{"formula": "ZnSnSbP", "sg": "Cc", "xc": "r²SCAN+rVV10 shifted to the HSE06 gap", "refractive index at 589 nm at 3° to the c axis": 4.35, "principal refractive index at 589 nm (axis close to the bc-plane normal)": 4.49, "refractive index for 589 nm light polarised parallel to the b-axis": 4.81}
{"formula": "bixbyite scandia", "case": "Mg–Mg complex (Mg_{Sc}–Mg_{Sc})", "xc": "DFT-r2SCAN", "metastable ε(0/-1) − Ev [eV]": 0.55, "metastable ε(-1/-2) − Ev [eV]": 0.52}
{"formula": "InAsS4", "sg": "I-4", "case": "Te on the As site (Te_{As})", "xc": "r²SCAN+rVV10, against HSE06's band edges", "defect donor level below the conduction band edge [eV]": 1.56, "energy of the defect's acceptor level (E_VBM = 0) [eV]": 1.55, "deepest defect transition level, from the nearer of the VBM and CBM [eV]": 1.39}
{"formula": "ZrAgH", "sg": "P4/nmm", "case": "(001) surface", "xc": "DFT-r2SCAN", "work function Φ [eV]": 3.84}
{"formula": "LaYNb2O8", "sg": "I-4", "xc": "DFT-r2SCAN", "remark": "doubtful", "conduction-band effective mass [mₑ]": 3.32}
{"formula": "Tl2OsBr2Cl4", "sg": "C2/m", "xc": "r²SCAN+rVV10", "effective hole mass along a direction 5° from the a axis [mₑ]": 2.4, "hole mass along the b-axis [mₑ]": 2.9, "effective mass of holes at 5° to the ab-plane normal [mₑ]": 24}
{"formula": "OsP3O9", "sg": "P-1", "xc": "DFT-r2SCAN", "size of the spin moment per osmium atom with spin-orbit interaction included [Bohr magnetons]": 0.51}
{"formula": "diamond cubic silicon", "case": "substitutional Zn impurity (Zn_{Si})", "xc": "DFT-HSE06", "ε(0/-1) − Ev [eV]": 0.32, "Ec − ε(0/-1) [eV]": 0.83, "ε(-1/-2) − Ev [eV]": 0.63, "Ec − ε(-1/-2) [eV]": 0.52, "lab value": "Si (Fd-3m): defect level above the valence band 0.66 eV (for Zn, acceptor), defect level below the conduction band 0.55 eV (for Zn, acceptor, upper of two levels), defect level above the valence band 0.31 eV (for Zn, double acceptor), defect level below the conduction band 0.55 eV (for Zn, double acceptor)"}
{"formula": "I4/mmm TaNi2(110) covered by Fm-3m Ag(111)", "xc": "r²SCAN+rVV10", "work of separation [J/m^2]": 2.88, "d_min (film–substrate) [Å]": 2.56, "junction contact potential [eV]": -0.455}
{"formula": "CaY3Fe", "sg": "Pm-3m", "xc": "DFT-r2SCAN", "heat of formation [eV atom⁻¹]": 0.17}
{"formula": "Sr4Bi2O", "sg": "I4mm", "xc": "r²SCAN and r²SCAN+rVV10", "ordinary index of refraction no (E ⊥ c)": 2.882, "refractive index for light polarized along the c axis": 2.773}
{"formula": "Fd-3m Si(100) covered by C2221 BaNb2O6(021)", "xc": "r²SCAN+rVV10", "work of separation [J/m^2]": 1.63, "d_min (film–substrate) [Å]": 1.65, "interface dipole Δ [eV]": -1.65}